DFT results

At the r2SCAN+rVV10 level, LaSnSb2 (P4/nmm) shows a real part ε1 of the complex permittivity for 633 nm light of -4.8 and an imaginary part of the dielectric function at 633 nm of 17. At the r2SCAN meta-GGA level, LuIrGe (Pnma) shows a real part ε1 of the complex permittivity for 633 nm light of 7.3 and an imaginary part of the dielectric function at 633 nm of 15. According to r2SCAN meta-GGA, RhPd2Al2 (Cmmm) has a real part ε1 of the complex permittivity for 633 nm light of -4.5 and an imaginary part of the dielectric function at 633 nm of 14. According to r2SCAN+rVV10, Y4GeTe4 (C2/m, no. 12) has a real part ε1 of the complex permittivity for 633 nm light of 10 and an imaginary part of the dielectric function at 633 nm of 9.4. According to r2SCAN meta-GGA, CaYIrAg (P4mm, no. 99) has a real part ε1 of the complex permittivity for 633 nm light of -7.2 and an imaginary part of the dielectric function at 633 nm of 11. At the r2SCAN meta-GGA level, KIrPtGe2 (I-4m2, no. 119) shows a real part ε1 of the complex permittivity for 633 nm light of 8.1 and an imaginary part of the dielectric function at 633 nm of 15. At the r2SCAN meta-GGA level, Mg5PtIn (P4/mmm, no. 123) shows a real part ε1 of the complex permittivity for 633 nm light of -11 and an imaginary part of the dielectric function at 633 nm of 21. According to r2SCAN meta-GGA, Ni3AuC (Pm-3m, no. 221) has a real part ε1 of the complex permittivity for 633 nm light of -3.8 and an imaginary part of the dielectric function at 633 nm of 20. At the r2SCAN meta-GGA level, Ru2PdAl3 (P4/mmm) shows a real part ε1 of the complex permittivity for 633 nm light of 2.3 and an imaginary part of the dielectric function at 633 nm of 9.1. At the r2SCAN meta-GGA level, Hf2ZnGe4 (Cmcm, no. 63) shows a real part ε1 of the complex permittivity for 633 nm light of 5.7 and an imaginary part of the dielectric function at 633 nm of 29. At the r2SCAN meta-GGA level, Ag5BiS6 (C2/m, no. 12) shows a real part ε1 of the complex permittivity for 633 nm light of -0.98 and an imaginary part of the dielectric function at 633 nm of 6.6. According to r2SCAN meta-GGA, Y2FeRh4B4 (Fmmm, no. 69) has a real part ε1 of the complex permittivity for 633 nm light of 4.5 and an imaginary part of the dielectric function at 633 nm of 23. At the r2SCAN+rVV10 level, Ba3Pt2Bi4 (C2/m, no. 12) shows a real part ε1 of the complex permittivity for 633 nm light of 4.2 and an imaginary part of the dielectric function at 633 nm of 17. At the r2SCAN meta-GGA level, Ba2YPdO6 (Fm-3m, no. 225) shows a real part ε1 of the complex permittivity for 633 nm light of 4.7 and an imaginary part of the dielectric function at 633 nm of 0.50. According to r2SCAN meta-GGA, Y2TiRh5B2 (P4/mbm, no. 127) has a real part ε1 of the complex permittivity for 633 nm light of 5.1 and an imaginary part of the dielectric function at 633 nm of 17. According to r2SCAN meta-GGA, Pd4CuAg (P4/mmm) has a real part ε1 of the complex permittivity for 633 nm light of -11 and an imaginary part of the dielectric function at 633 nm of 18.